Q: What does DFT-r2SCAN give for a neutral vacant Ga site (VGa) in Ba2GaSnP [P-1] (supercell size: 30 atoms, reference: pure elements)?
A: The defect formation enthalpy ΔH_f is 1.4 eV.

Task: estimate the r2SCAN+U result for a neutral vacant Ca site (VCa) in CaFe3O(PO4)3 [P2_1/m] (Ca-rich limit).
Answer: defect formation enthalpy ΔH_f 11.1 eV